{"formula": "Ag2BaGeSeS3", "sg": "No. 1", "xc": "r2SCAN and r2SCAN+rVV10", "largest Pockels coefficient [pm/V]": 5.13, "largest n3r [pm/V]": 78.2, "largest n3r over the permittivity along the field [pm/V]": 6.51}
{"formula": "SnAu2BaS4", "sg": "No. 20", "xc": "r2SCAN and r2SCAN+rVV10", "largest Pockels coefficient [pm/V]": 2.29, "largest n3r [pm/V]": 40.8, "largest n3r over the permittivity along the field [pm/V]": 3.42}